First-principles data

PET-OMat-S (machine-learned potential) gives Cs2Rb2AuBr3 (Cmmm) a volume of the conventional unit cell (Z = 2) of 759.1 Å³.
PET-OMat-S (machine-learned potential) gives Ru3Ag2Co7 (P3m1) a volume of the conventional unit cell of 154.6 Å³ and a number of atoms in the cell of 12.
PBEsol+SOC gives Na3InCl6 (R3) a volume of the conventional unit cell (hexagonal axes, 30 atoms) of 746.0 Å³.
PBEsol gives Cd2AsCl (R3m) a volume of the conventional unit cell (hexagonal axes) of 345.4 Å³ and a number of atoms in the cell of 12.
PBEsol predicts that TaTi3Si4 (Pmmm) has a volume of the conventional unit cell of 116.0 Å³ and a number of formula units Z of 1.
MACE-MPA-0 (machine-learned potential) gives TaMnGe (P-62m) a volume of the conventional unit cell of 131.3 Å³, a number of atoms in the cell of 9 and a volume per atom of 14.59 Å³.
PET-OMAD-S (machine-learned potential) gives Li2GeSe3 (Cc) a volume of the conventional unit cell (Z = 4) of 556.9 Å³.
HSE06 gives W6AlGe (Pm-3) a volume of the conventional unit cell of 121.7 Å³ and a number of formula units Z of 1.
r2SCAN predicts that CsAgCuTaTe4 (Ama2) has a volume of the conventional unit cell of 1128 Å³ and a number of atoms in the cell of 32.
HSE06 gives Ba2CaMgCd2Sb2As2 (Cm) a volume of the conventional unit cell of 596.0 Å³ and a number of atoms in the cell of 20.
r2SCAN gives HfZr2Al (P4/mmm) a volume of the conventional unit cell of 85.04 Å³, a number of atoms in the cell of 4 and a volume per atom of 21.26 Å³.
r2SCAN gives zinc metavanadate (ZnV2O6) (R3) a volume of the conventional unit cell (hexagonal axes, Z = 3) of 292.1 Å³.
PBEsol gives Sr2TiMoO6 (I4/m) a volume of the conventional unit cell of 241.0 Å³, a number of atoms in the cell of 20 and a volume per atom of 12.05 Å³.
GFN1-xTB (tight binding) predicts that ordered AlAs0.75Sb0.25 (Cm) has a volume of the conventional unit cell of 360.6 Å³ and a number of atoms in the cell of 16.
rVV10 gives BiSbAs2 (R3m) a volume of the conventional unit cell (hexagonal axes, Z = 3) of 359.6 Å³.
LDA gives double perovskite Ba2ScTaO6 a volume of the conventional unit cell (Z = 4) of 538.1 Å³.